NaMn$_{3}$S$_{6}$ [P$\bar{3}$m1, no. 164] | r2SCAN+rVV10 | magnetic moment 10.0 μB/formula unit
HoTlSe$_{2}$ [R$\bar{3}$m, no. 166] | PBEsol (remark: other calculations of this phase find no net moment) | total spin moment per formula unit 3.87 μB
Ti$_{3}$PtN [R$\bar{3}$c, no. 167] | r2SCAN | M$_{tot}$ per f.u. 0.00 μ_B
YbSc$_{3}$(BO$_{3}$)$_{4}$ [P$\bar{1}$, no. 2] | r2SCAN | magnetic moment 1.0 μB per formula unit
Fe$_{5}$GaAl$_{2}$ [I4/mmm, no. 139] | r2SCAN | total spin moment per formula unit 0.00 μB
Ca$_{2}$GeO$_{4}$ [Cmce, no. 64] | r2SCAN | total magnetic moment per formula unit 0.00 μB
defect chalcopyrite CdAl$_{2}$Te$_{4}$ | HSEsol | net magnetic moment 0.00 μB per formula unit
Ti$_{3}$NbIn$_{2}$ [P$\bar{3}$m1, no. 164] | r2SCAN | net moment 0.00 μB/formula unit
TaReSi [P-62m] | r2SCAN | M$_{tot}$ per f.u. 0.00 μ_B
Sb4Te2S [R-3m] | r2SCAN | magnetic moment 0.00 μB/formula unit
FeCo [R$\bar{3}$m, no. 166] | PBE | total spin moment per formula unit 4.13 μB
BaHf$_{12}$P$_{15}$ [P$\bar{6}$2m, no. 189] | r2SCAN | total spin moment 0.00 μB per formula unit
MgBeCu2F8 [P-1] | HSE06 (remark: another spin order may be lower) | net magnetic moment 2.00 μB per formula unit
LiYSe2 [R-3m] | r2SCANh | net magnetic moment 0.00 μB per formula unit
K$_{4}$RuGe [P4/nmm, no. 129] | r2SCAN | net moment 0.26 μB/formula unit
TiSe$_{5}$ [Cmcm, no. 63] | vdW-DF3-opt2 | magnetic moment 0.00 μB per formula unit
LuRh$_{3}$C [Pm$\bar{3}$m, no. 221] | r2SCAN+rVV10 | M$_{tot}$ per f.u. 0.00 μ_B
VSe [P63mc] | PW91 (remark: another spin order may be lower) | magnetic moment 2.99 μB per formula unit
NbIO$_{6}$ [R$\bar{3}$, no. 148] | r2SCAN | net magnetic moment 0.00 μB per formula unit
TcSi$_{7}$O$_{16}$ [P1, no. 1] | r2SCAN0 (remark: the magnetic order is undecided) | magnetic moment 3.00 μB per formula unit
NaCuNiF$_{6}$ [R3, no. 146] | HSE06 | magnetic moment per formula unit 0.00 μB
CuMn$_{2}$O$_{6}$ [P$\bar{3}$1m, no. 162] | r2SCAN+U+rVV10 | total spin moment per formula unit 3.00 μB
BaLa$_{7}$Zr$_{6}$N$_{14}$ [R$\bar{3}$, no. 148] | r2SCAN | total magnetic moment 0.00 μB/formula unit
LaTiSbO6 [P312] | r2SCAN | net magnetic moment 0.00 μB/formula unit
CsVTeO$_{6}$ [Imma, no. 74] | r2SCAN | total magnetic moment per formula unit 0.00 μB
zinc-blende GaN | r2SCAN | net magnetic moment 0.00 μB per formula unit
Eu$_{2}$GaAl$_{3}$ [R$\bar{3}$m, no. 166] | LDA (remark: other calculations of this phase find no net moment) | net moment 13.82 μB/formula unit
Mg$_{8}$Hg$_{23}$RhSe$_{32}$ [P$\bar{4}$2m, no. 111] | r2SCAN+rVV10 | magnetic moment per formula unit 0.00 μB
YOBr [Pmmn] | r2SCAN+D3 | total spin moment 0.00 μB/formula unit
KLu$_{2}$FeO$_{6}$ [R$\bar{3}$, no. 148] | PBEsol+SOC (remark: another spin order may be lower) | net magnetic moment 3.00 μB per formula unit
CrTiBr$_{5}$ [Immm, no. 71] | r2SCAN+rVV10 (remark: another spin order may be lower) | total spin moment 5.00 μB per formula unit
LaFe5P3 [Cmcm] | PBEsol | magnetic moment 0.00 μB/formula unit